Calculated properties

Formula; Symmetry; Functional; Result
Ba₂Ca₄P₂SbAs; I4mm, tetragonal; LDA; volume of the unit cell (20 atoms) 696.4 Å³
ScTi₄Ir₅ intermetallic; P4/mmm, tetragonal; SevenNet-l3i5 (machine-learned potential); "volume of the unit cell 155.5 Å³; number of formula units Z 1"
Ta2VCo6Ni3; R3m; PBEsol; "cell volume V (hexagonal axes) 407.2 Å³; number of atoms in the cell 36"
NbWIrCu intermetallic; Pmm2, orthorhombic; PET-OMat-S (machine-learned potential); "unit cell volume 60.69 Å³; number of atoms in the cell 4; volume per atom 15.17 Å³"